r²SCAN+U predicts that CaMoF6 [R-3] (remark: the magnetic order is undecided) has a maximum local magnetic moment of 1.13 μB, a net magnetization of 0.18 T and an energy change from FM to the most stable non-FM ordering of 0.0 meV per magnetic atom.
DFT-r2SCAN gives KTmAgO2 [Pc] a D_calc of 7.21 g cm⁻³, a decomposition energy (negative if stable) of 48 meV per atom and a total DOS at the Fermi energy of 0.05 per eV per atom.